Calculated properties

S in P3221 by r2SCAN+rVV10 and r2SCAN → wavenumber ν̃ of the most intense IR line 427 1/cm, IR intensity of the most intense mode 2.04 km/mol, combined IR intensity of all vibrational modes 4.55 km/mol, highest polar LO phonon frequency 501 1/cm
Co(VO)2(PO4)2 in P21/c by r2SCAN+U and HSE06 → wavenumber ν̃ of the most intense IR line 797 1/cm, IR intensity of the most intense mode 3521 km/mol, combined IR intensity of all vibrational modes 17653 km/mol, highest polar LO phonon frequency 1235 1/cm
cubic GeIn$_{7}$O$_{8}$Rh in F$\bar{4}$3m, #216 by r2SCAN → wavenumber ν̃ of the most intense IR line 363 1/cm, IR intensity of the most intense mode 7128 km/mol, combined IR intensity of all vibrational modes 13134 km/mol, highest polar LO phonon frequency 672 1/cm
triclinic Mn$_{2}$O$_{14}$P$_{4}$Sr in P$\bar{1}$, #2 by r2SCAN+U and HSE06 → wavenumber ν̃ of the most intense IR line 933 1/cm, IR intensity of the most intense mode 2650 km/mol, combined IR intensity of all vibrational modes 19263 km/mol, highest polar LO phonon frequency 1262 1/cm
tetragonal Cl$_{2}$O$_{3}$SiSr$_{2}$ in I4/m, #87 by r2SCAN → wavenumber ν̃ of the most intense IR line 1011 1/cm, IR intensity of the most intense mode 859 km/mol, combined IR intensity of all vibrational modes 3921 km/mol, highest polar LO phonon frequency 1063 1/cm
HgC4N3H5Cl2 in P21/m by r2SCAN+rVV10 and r2SCAN → wavenumber ν̃ of the most intense IR line 3519 1/cm, IR intensity of the most intense mode 1239 km/mol, combined IR intensity of all vibrational modes 4831 km/mol, highest polar LO phonon frequency 3533 1/cm
BaW2O6 in C2/m by r2SCAN+U and HSE06 → wavenumber ν̃ of the most intense IR line 379 1/cm, IR intensity of the most intense mode 2243 km/mol, combined IR intensity of all vibrational modes 8379 km/mol, highest polar LO phonon frequency 766 1/cm
triclinic magnesium disulfate in P$\bar{1}$, #2 by r2SCAN → wavenumber ν̃ of the most intense IR line 1280 1/cm, IR intensity of the most intense mode 1062 km/mol, combined IR intensity of all vibrational modes 5623 km/mol, highest polar LO phonon frequency 1382 1/cm
monoclinic Au$_{2}$K$_{2}$P$_{2}$Se$_{6}$ in C2/m, #12 by r2SCAN+rVV10 and r2SCAN → wavenumber ν̃ of the most intense IR line 472 1/cm, IR intensity of the most intense mode 574 km/mol, combined IR intensity of all vibrational modes 1446 km/mol, highest polar LO phonon frequency 487 1/cm
triclinic LiNa$_{3}$O$_{5}$W in P$\bar{1}$, #2 by r2SCAN → wavenumber ν̃ of the most intense IR line 599 1/cm, IR intensity of the most intense mode 915 km/mol, combined IR intensity of all vibrational modes 5954 km/mol, highest polar LO phonon frequency 839 1/cm
tetragonal BiCrO$_{6}$Ti in P4$_{2}$nm, #102 by r2SCAN+U and HSE06 → wavenumber ν̃ of the most intense IR line 430 1/cm, IR intensity of the most intense mode 2641 km/mol, combined IR intensity of all vibrational modes 11743 km/mol, highest polar LO phonon frequency 731 1/cm
Na3AgS2 in Ibam by r2SCAN → wavenumber ν̃ of the most intense IR line 229 1/cm, IR intensity of the most intense mode 285 km/mol, combined IR intensity of all vibrational modes 1005 km/mol, highest polar LO phonon frequency 339 1/cm